Simulation summary

r²SCAN gives InCu2AgF8 in I-4, tetragonal a cell volume per atom of 12.5 Å^3/atom.

r2SCAN+rVV10 predicts that ZrCuKTe2S in Cmcm, orthorhombic has a cell volume per atom of 25.6 Å^3/atom.

r²SCAN gives GaPb2CsF8 in P-1, triclinic an average Cs Bader charge of 0.93 e, an average Pb Bader charge of 1.60 e, an average Ga Bader charge of 2.17 e and an average F Bader charge of -0.79 e.

HSE06 gives the BiGa8As7 (110) surface in F-43m, cubic (top layer Ga, then Ga2As4, from the bulk band edges) a CBM depth below vacuum of 4.38 eV.